Computed values

| Compound | Space group | System | Theory | Remark | Result |
|---|---|---|---|---|---|
| Ta2Zr2MoP5 | P-6m2 | - | DFT-r2SCAN | - | basal-plane resistivity due to electron-phonon scattering at room temperature 58.38 μΩ·cm; ρ$_{ph}$(300 K) along c 582.4 μΩ·cm; electron-phonon mass enhancement parameter λ 0.486; mean free path of electrons at room temperature 2.693 nm |
| Sn$_{4}$MgTe$_{5}$ | #12 | neutral Te-site vacancy (site 2 of 3), 30 atoms per supercell | r2SCAN+rVV10+SOC | - | theoretical energy gap between occupied and unoccupied states 0.129 eV |
| MgAs$_{4}$ | #92 | S substitutional on As, 8b (0.02, 0.9, 0.13) | DFT-HSE06 | - | (0/+1) donor level above the valence band 1.03 eV; (0/+1) donor level below the conduction band 0.44 eV; (−1/0) acceptor level above the valence band 1.34 eV; (−1/0) acceptor level below the conduction band 0.13 eV |
| GaPtLi$_{2}$(331) | #216 | - | DFT-r2SCAN | - | surface energy γ 0.96 J/m^2 |
| TaVTiS$_{6}$ | #156 | - | HSE06+D3(BJ) | - | E$_{form}$ -1.32 eV atom⁻¹ |
| Rh$_{2}$MgGe$_{2}$ | #139 | - | DFT-r2SCAN | - | reflectivity (450 nm) 44 %; reflectivity (550 nm) 53 %; reflectivity (633 nm) 56 %; reflectivity (650 nm) 56 % |
| Al$_{3}$InP$_{3}$Sb | #25 | - | DFT-r2SCAN | - | wavenumber of the lowest-lying optical phonon at the Brillouin zone centre (negative if imaginary) 67.17 cm-1 |
| SnCoFeCr | #216 | - | DFT-r2SCAN | doubtful: the cells may be in different spin or electronic states, so their differences needn't come from the stated change | wavenumber of the lowest-lying optical phonon at the Brillouin zone centre (negative if imaginary) 188.1 cm-1 |
| Ba5GaIr2O11 | Pnma | - | DFT-HSE06 | - | theoretical band gap E$_{g}$ 1.40 eV |
| C8H12Cl2CuN6 | P21/c | - | r2SCAN+rVV10 | - | width of the fully spin-polarized energy window below the VBM 0.38 eV; spin splitting between the conduction band edges 2.59 eV |
| In$_{2}$CuPd | #123 | - | DFT-HSE06 | doubtful: it includes the strain energy of another functional's geometry | E$_{form}$ -0.36 eV atom⁻¹ |
| ZnGaInO$_{4}$ | #10 | Zn-site vacancy, long-range-ordered alloy | DFT-HSE06 | the host may rearrange around v_Zn(+1); a lower state of v_Zn(+1) may be missing; shallow levels aren't counted | highest stable charge state 1 e |
| Sr$_{2}$SnO$_{8}$H$_{8}$ | #14 | - | DFT-r2SCAN | - | hole effective mass along [001] 5.8 m₀; effective hole mass parallel to b 8.8 m₀; hole effective mass perpendicular to the bc plane 20 m₀ |
| MnNpTiO6 | P-31c | - | r2SCAN+U | - | effective mass of holes in the a–b plane 5.9 m₀; hole effective mass along [001] 4.5 m₀ |
| Y3ScSe4 | Cmmm | - | DFT-r2SCAN | - | closest Sc–Se contact distance 2.79 Å; closest Y–Se contact distance 2.85 Å |
| Pb$_{2}$Cs$_{2}$Cl$_{5}$F | #38 | - | r2SCAN+rVV10 shifted to the HSE06 gap | - | static index of refraction (electronic only) 1.90; optical permittivity ε$_{opt}$ 3.61; index of refraction at 589 nm 1.98; zero-frequency electronic birefringence Δn(0) 0.141; Δn(589 nm) 0.182; ν$_{d}$ 14 |